Calculated properties

Sc8C3NSe3 (R-3m) was studied in r2SCAN meta-GGA, where its resistivity times mean free path along worst axis equals 60.8 ×10⁻¹⁶ Ω m².